Simulation summary

## Cd2HgZnTe4 (Cm)
Stillinger-Weber (force field) results
volume of the unit cell: 518.7 Å³
number of atoms in the cell: 16
volume per atom: 32.42 Å³

## Cd2Be2S3Se (Amm2)
DFT (PBEsol) results
unit cell volume: 313.7 Å³
number of formula units Z: 2
volume per atom: 19.61 Å³

## BaGa3Si (I4mm)
TM results
conventional cell volume: 210.0 Å³
number of formula units Z: 2
volume per atom: 21.00 Å³

## LaIBrF (R3m)
r²SCAN+rVV10 results
volume of the unit cell (hexagonal axes): 347.8 Å³
number of atoms in the cell: 12

## Cd6S3SeTe2 (P3m1)
PET-OMat-S (machine-learned potential) results
unit cell volume (Z = 1): 359.9 Å³
volume per atom: 29.99 Å³

## Sr3Mg2Cu2As4 (P-3m1)
LDA+SOC results
volume of the conventional unit cell: 242.2 Å³
number of formula units Z: 1

## In5AlAs4Sb2 (P3m1)
PET-OMAD-S (machine-learned potential) results
volume of the unit cell: 351.9 Å³
number of formula units Z: 1
volume per atom: 29.33 Å³

## RbBiRu2O6 (P4/mmm)
DFT (PBE) results
volume of the conventional unit cell (10 atoms): 125.5 Å³

## Hf3Zn5 (Cmcm)
DFT (r2SCAN) results
unit cell volume: 536.3 Å³
number of formula units Z: 4

## MnSb2O6 (C2/m)
r²SCAN+U results
unit-cell volume (Z = 4): 426.6 Å³
volume per atom: 11.85 Å³

## Ta2AlC MAX phase (P63/mmc)
PET-OMAD-S (machine-learned potential) results
unit cell volume: 113.1 Å³
number of atoms in the cell: 8

## W2IrPt (Pmmm)
DFT (r2SCAN) results
unit cell volume: 60.32 Å³
number of formula units Z: 1
volume per atom: 15.08 Å³